Computed values

La7In [Fm-3m] by r2SCAN -> plasma frequency 3.10 eV, rms Fermi velocity 3.24 ×10⁵ m/s, resistivity times mean free path 17.5 ×10⁻¹⁶ Ω m²